At the HSE06 with spin-orbit coupling where it matters, at 300 K level, rock-salt LaN [No. 225] shows a density-of-states mass of the holes in HSE06 of 1.30 mₑ.
At the HSE06 with spin-orbit coupling where it matters, at 300 K level, La2CaO4 [No. 64] shows a density-of-states mass of the holes in HSE06 of 1.71 mₑ.